Simulation summary

[r2SCAN] Ba2Sr4N3H3 [C2/m]: unit cell volume = 496.3 Å³, number of atoms in the cell = 24
[LDA] tetragonal CaAg₂Se₄ [I4₁/a]: cell volume V = 646.1 Å³, number of formula units Z = 4